Calculated properties

crystal; space group; system; functional; remark; result
β-Ga2O3; C2/m; Fe on Ga's site next to Sn on Ga's site; HSE06; -; "charge-state transition level (1+/0) referenced to the VBM 3.36 eV; charge-state transition level (1+/0) under the CBM 0.82 eV"
pseudowollastonite-type YSiO₂N; C2/c; V_Si, Wyckoff site 8f, x = 0.22, y = 0.46, z = 0.12; r2SCAN with HSE06 band edges; "further charges may be stable; By its imaginary polar vibration the perfect crystal would distort at 0 K, and these numbers are for the undistorted form"; "charge-state transition level (2+/1-) referenced to the VBM 2.06 eV; charge-state transition level (2+/1-) under the CBM 3.71 eV; charge-state transition level (1-/2-) referenced to the VBM 2.88 eV; charge-state transition level (1-/2-) under the CBM 2.89 eV; charge-state transition level (2-/4-) referenced to the VBM 3.21 eV; charge-state transition level (2-/4-) under the CBM 2.56 eV"
monoclinic LaTa₃O₉; C2/m; W_Ta, Wyckoff position 4i (0.25, 0, 0.73); DD-RSH-CAM; further charges may be stable; "charge-state transition level (1+/0) referenced to the VBM 3.80 eV; charge-state transition level (1+/0) under the CBM 1.13 eV; charge-state transition level (0/1-) referenced to the VBM 4.85 eV"
BiAl2S4; P4/nnc; N on S's site; r2SCAN with HSE06 band edges; further charges may be stable; "charge-state transition level (1+/1-) referenced to the VBM 0.80 eV; charge-state transition level (1+/1-) under the CBM 2.57 eV"
monoclinic Sr₂V₂O₇; C2/m; F_O, Wyckoff position 4i (0.37, 0, 0.71); HSE06; -; "charge-state transition level (1+/0) referenced to the VBM 2.79 eV; charge-state transition level (1+/0) under the CBM 2.11 eV"
MgZnSe2; P-4m2; Li on Zn's site; r2SCAN+rVV10 with HSE06 band edges; further charges may be stable; "charge-state transition level (0/1-) referenced to the VBM 0.53 eV; charge-state transition level (0/1-) under the CBM 2.41 eV"
4H-SiC; P6₃mc; W_C, 2b site (1/3, 2/3, 0.44); DD-RSH-CAM; further charges may be stable; "charge-state transition level (0/1-) referenced to the VBM 3.13 eV; charge-state transition level (0/1-) under the CBM 0.23 eV"
h-BN; P6₃/mmc; Fe_B; DD-RSH-CAM; -; "charge-state transition level (2+/0) referenced to the VBM 0.42 eV; charge-state transition level (2+/0) under the CBM 6.32 eV; charge-state transition level (0/1-) referenced to the VBM 4.53 eV; charge-state transition level (0/1-) under the CBM 2.21 eV; charge-state transition level (1-/2-) referenced to the VBM 6.54 eV; charge-state transition level (1-/2-) under the CBM 0.20 eV"
α-Al2O3; R-3c; C on Al's site next to Zr on Al's site; PBE0; "C_Al–Zr_Al(0) has rearranged away from the named sites; C_Al–Zr_Al(-2) has rearranged away from the named sites; the host may rearrange around C_Al–Zr_Al(-2)"; charge-state transition level (0/2-) referenced to the VBM 6.16 eV
orthorhombic Ag₂GeO₃; P2₁2₁2₁; V_Ag, crystallographic site 4a located at 0.02, 0.1, 0.27; r2SCAN with HSE06 band edges; -; "charge-state transition level (0/1-) referenced to the VBM 0.15 eV; charge-state transition level (0/1-) under the CBM 1.16 eV"
triclinic Sb₂S₃; P1̄; P_S, Wyckoff position 2i (0.28, 0.43, 0.61); HSE06; -; "charge-state transition level (1+/1-) referenced to the VBM 1.18 eV; charge-state transition level (1+/1-) under the CBM 1.26 eV"
cubic AlN; F4̄3m; Hᵢ; HSE06; -; "charge-state transition level (1+/1-) referenced to the VBM 3.11 eV; charge-state transition level (1+/1-) under the CBM 1.44 eV"
monoclinic YCo₃O₆; C2/m; Hᵢ; r2SCAN with HSE06 band edges; -; "charge-state transition level (1+/0) referenced to the VBM 2.48 eV; charge-state transition level (1+/0) under the CBM 1.69 eV"
monoclinic Al₄GeO₈; C2/m; Ge_Al, Wyckoff position 4i (0.24, 0, 0.64); HSE06; -; "charge-state transition level (1+/1-) referenced to the VBM 4.92 eV; charge-state transition level (1+/1-) under the CBM 1.02 eV"
orthorhombic Cd₂GeP₄; Pnma; S_P, Wyckoff site 4c, atomic coordinates 0.1, 0.25, 0.96; HSE06; -; "charge-state transition level (1+/0) referenced to the VBM 1.24 eV; charge-state transition level (1+/0) under the CBM 0.02 eV"
ZrO2; Pca21; Co on Zr's site; r2SCAN with HSE06 band edges; -; "charge-state transition level (0/1-) referenced to the VBM 1.48 eV; charge-state transition level (0/1-) under the CBM 4.02 eV; charge-state transition level (1-/2-) referenced to the VBM 2.29 eV; charge-state transition level (1-/2-) under the CBM 3.20 eV; charge-state transition level (2-/3-) referenced to the VBM 4.90 eV; charge-state transition level (2-/3-) under the CBM 0.59 eV"